| Formula | Symmetry | Case | Method | Volume per atom [Å³/atom] |
|---|---|---|---|---|
| monoclinic Zn(NH3)2Cl | #15 | - | r2SCAN+rVV10 | 11.7 |
| monoclinic K4FeTe3 | #11 | - | r2SCAN+rVV10 | 39.8 |
| orthorhombic Ti4MoGeSi2 | #44 | (001) in-plane biaxial strain of -2.4% | hybrid DFT (HSE06) | 14.6 |
| monoclinic TlRhO2(OH)2 | #4 | - | r2SCAN+rVV10 | 9.6 |